Calculated properties

Crystal, Symmetry, Functional, Remark, Result, lab value
Th2Pd, "I4/mcm, #140", PBEsol + spin-orbit coupling, -, λ 0.66; share of the total EPC constant due to the three lowest-frequency phonon branches 25 %; superconducting transition temperature 2.0 K; anisotropic T_c 2.1 K; Tc (McMillan) 2.2 K; Allen-Dynes superconducting critical temperature 2.3 K, superconducting temperature = 0.85 K (C16)
Sc2MgMnC, "P4/mmm, #123", r2SCAN meta-GGA, -, absorptive part of the interband relative permittivity at 3 eV 11; absorptive part of the interband relative permittivity at 5 eV 6.2, -
Nb3Ru4In, "R-3m, #166", r2SCAN meta-GGA, -, net magnetic moment μ 0.12 μB/atom, -
a-HfO2/Sr3Au interface, -, r2SCAN meta-GGA, a learned potential made the glass, workfunction of the detached gate metal 2.57 eV, -